Simulation summary

With r²SCAN, we obtain for monoclinic Ag2HgSiSeS3 (Cm) a longitudinal e_max of 0.42 C/m², a maximum d_33 over all directions of 13.0 pC/N, a maximum piezoelectric strain constant in shear of 24.0 pC/N, a maximum longitudinal g coefficient of 101 mV m/N, a maximum k_t² of 1.9 % and a highest electromechanical coupling k² in the thickness-shear mode of 7.9 %.